Within SevenNet-0 (machine-learned potential), scheelite lanthanum niobate is found to have a unit cell volume of 348.6 Å³, a number of formula units Z of 4 and a volume per atom of 14.53 Å³. Within r²SCAN, Cu12Ti5O16 (I23) is found to have a unit cell volume of 1191 Å³ and a number of atoms in the cell of 66.